Computed values

| Compound | Symmetry | Functional | avg. Bader vol. (Sc) [Å³] | avg. Bader vol. (Au) [Å³] |
|---|---|---|---|---|
| ScAu | P21/m | r²SCAN | 11.3 | 28.5 |